Calculated properties

With DFT-PBEsol, we obtain for Tb2GeSiH2 in Amm2, #38 a unit cell volume of 177.0 Å³ and a number of formula units Z of 2.
Calculations on SnSi3O8 in C2, #5 with DFT-PBE yield a unit cell volume of 393.2 Å³ and a number of formula units Z of 2.
With PET-MAD-S 1.6 (machine-learned potential), we obtain for HfTiGe2 in Pmma, #51 a unit cell volume (8 atoms) of 137.4 Å³.
Calculations on Cs2AlF5 in P4/mmm with DFT-PBEsol yield a unit cell volume (Z = 1) of 163.2 Å³.
Calculations on Ba3SrHf2Se4S4 in P1, #1 with DFT-r2SCAN yield a unit cell volume (14 atoms) of 451.1 Å³.
Calculations on WRu3Co2 in P-6m2, #187 with DFT-r2SCAN yield a unit cell volume (Z = 1) of 79.21 Å³.
Calculations on Sc4PSb3 in Cmmm with DFT-HSE06 yield a unit cell volume of 376.1 Å³ and a number of formula units Z of 2.
Calculations on Al3InGa2As6 in P1, #1 with PET-OMat-S (machine-learned potential) yield a unit cell volume (Z = 2) of 589.1 Å³.
With DFT-r2SCAN, we obtain for CsCd4P3 in R-3m, #166 a unit cell volume (hexagonal axes, Z = 3) of 631.6 Å³.
With SevenNet-l3i5+D3(BJ) (machine-learned potential), we obtain for HgZn7S6Se2 in Cm, #8 a unit cell volume of 674.2 Å³ and a number of atoms in the cell of 32.
Calculations on B2 IrAl in Pm-3m, #221 with DFT-r2SCAN yield a unit cell volume (Z = 1) of 26.80 Å³.
Calculations on Cu5RuAl6 in Cmmm, #65 with DFT-HSE06 yield a unit cell volume of 316.0 Å³ and a number of formula units Z of 2.